First-principles data

## orthorhombic TiOBr (Pmmn, #59)
RPBE results
remark: it relaxed far from the starting structure; in its own antiferromagnetic order
net moment: 0.00 μB/formula unit

## orthorhombic MgRuAl (Pmmm, #47)
DFT (PBEsol) results
magnetic moment: 0.19 μB per formula unit

## rhombohedral Ca2Co3Au (R-3m, #166)
TM results
remark: another spin order may be lower
net moment per formula unit: 3.75 μB

## hexagonal KBaPdTaO6 (P63mc, #186)
r2SCAN+rVV10 results
total magnetic moment per formula unit: 0.00 Bohr magnetons

## SrMn4O9 (Pmmn)
r2SCAN meta-GGA results
remark: another spin order may be lower
magnetic moment: 12.00 μB per formula unit

## CdGeSb2Br4 (P3m1)
HSE06+D3 results
total magnetic moment per formula unit: 0.00 Bohr magnetons

## V2B2C (R-3m)
DFT (PBEsol) results
net magnetic moment: 0.00 μB/formula unit

## orthorhombic BaGa4AmO8 (Imm2, #44)
r2SCAN meta-GGA results
total magnetic moment: 0.00 μB per formula unit

## rhombohedral AgNi2IO6 (R3, #146)
HSE06 hybrid DFT results
remark: not the ground state
net magnetic moment: 4.0 μB per formula unit

## cubic HfRu(CN)6 (Fm-3m, #225)
r2SCAN meta-GGA results
magnetic moment: 0.00 μB/formula unit

## tetragonal Fr4CrTe4 (I-42m, #121)
r2SCAN+rVV10 results
magnetic moment per formula unit: 0.00 μB

## tetragonal LiMgMn2S4 (I-4, #82)
r2SCAN meta-GGA results
remark: the magnetic order is undecided
total magnetic moment: 9.00 μB/formula unit

## Sc14Sn3N13 (R-3m)
r2SCAN+rVV10 results
magnetic moment per formula unit: 0.00 μB

## Ca5VO6 (C2/m)
r2SCAN+U results
magnetic moment: 0.00 μB/formula unit

## Cs2RbMnO3 (P212121)
r2SCAN meta-GGA results
total magnetic moment per formula unit: 0.00 Bohr magnetons

## orthorhombic UO2Br (Cmcm, #63)
optB86b-vdW+U results
remark: other calculations of this phase find no net moment
magnetic moment: 1.0 μB/formula unit

## tetragonal HfTiNi2Ge2 (P-4m2, #115)
r2SCAN meta-GGA results
magnetic moment: 0.00 μB per formula unit

## monoclinic CdSbP (C2, #5)
r2SCAN+rVV10 results
total magnetic moment per formula unit: 0.00 Bohr magnetons

## TaB (Fm-3m)
DFT (PBE) results
total spin moment: 0.00 μB per formula unit

## monoclinic Ba6IrAu (C2, #5)
r2SCAN meta-GGA results
net moment: 0.00 μB/formula unit

## tetragonal YVNO (P4/mmm, #123)
HSE06 hybrid DFT results
net moment: 0.00 μB/formula unit

## monoclinic WSe2 (C2/m, #12)
DFT (PBE) results
total magnetic moment: 0.00 μB/formula unit

## tetragonal TiFeCoSi (P4222, #93)
r2SCAN meta-GGA results
remark: another spin order may be lower
net magnetic moment: 0.99 μB per formula unit

## orthorhombic Ba2CuF6 (Cmce, #64)
r2SCAN meta-GGA results
remark: the magnetic order is undecided
magnetic moment per formula unit: 1.00 μB

## orthorhombic Y3C (Immm, #71)
rev-vdW-DF2 results
magnetic moment: 0.00 μB/formula unit

## nichromite (NiCr2O4)
DFT-LDA results
magnetic moment: 4.00 μB per formula unit

## rhombohedral CoCrF6 (R-3, #148)
HSE06 hybrid DFT results
net moment per formula unit: 1.00 μB

## tetragonal Co9PtNi2 (P4/mmm, #123)
DFT (PBE) results
remark: another spin order may be lower
total magnetic moment per formula unit: 16.68 Bohr magnetons

## orthorhombic Be2GaGeSiN5 (C222, #21)
r2SCAN meta-GGA results
magnetic moment per formula unit: 0.00 μB

## triclinic CaAg2VO4 (P-1, #2)
r2SCAN+U results
total magnetic moment: 0.00 μB/formula unit

## cubic CrS2 (Pa-3, #205)
r2SCAN meta-GGA results
total spin moment per formula unit: 2.05 μB

## YMnC2 (Amm2)
r2SCAN meta-GGA results
total spin moment: 2.49 μB/formula unit